| crystal | symmetry | method | average QTAIM charge of N [e] | average QTAIM charge of H [e] | average QTAIM charge of Pb [e] | average QTAIM charge of C [e] | average QTAIM charge of I [e] |
|---|---|---|---|---|---|---|---|
| C6H18I4N2Pb | P21/c | r2SCAN+rVV10 | -1.12 | 0.17 | 1.02 | 0.10 | -0.62 |